- YMnAl3 (space group Pm-3m): PBEsol volume of the unit cell 91.39 Å³, number of atoms in the cell 5, volume per atom 18.28 Å³
- Ni3Sb (space group Pmmn, no. 59): PBE volume of the unit cell (Z = 2) 103.8 Å³
- Ti3MoAl2N2 (space group P3m1, no. 156): PBEsol volume of the unit cell (8 atoms) 102.7 Å³
- MgCdHf2O6 (space group Amm2, no. 38): PBEsol volume of the unit cell 231.7 Å³, number of formula units Z 2, volume per atom 11.59 Å³